monoclinic VLi4O4F (P21, no. 4), carriers: both | HSE (remark: or more) | effective mass m* of electrons along the axis of largest mass from the HSE06 hybrid functional 50 m_0